Computed values

r²SCAN with HSE06's shift predicts that a-Al0.53Mg0.47O1.102N0.109 (remark: a learned potential made the glass) has a calculated Tauc gap of 4.35 eV and a refractive index (633 nm) of 1.709.